First-principles data

At the r²SCAN+rVV10 level, HgY5Se4 (space group I4/m, tetragonal) shows a Vzz(Se) of -2.16 ×10²¹ V/m² and an asymmetry parameter of the electric field gradient at Se of 0.66.

At the r²SCAN level, Ga2AgSc2 (space group P4/mbm, tetragonal) shows a Vzz(Sc) of -2.82 ×10²¹ V/m², an asymmetry parameter of the electric field gradient at Sc of 0.23, a Sc quadrupolar coupling magnitude of 15.0 MHz, a max. NQR freq. (Sc) of 3.20 MHz, a Vzz(Ag) of 3.42 ×10²¹ V/m² and an asymmetry parameter of the electric field gradient at Ag of 0.00.